According to DFT (PBEsol), Al3Sn (space group P63/mmc) has a cell volume of 152.4 Å³ and a number of atoms in the cell of 8.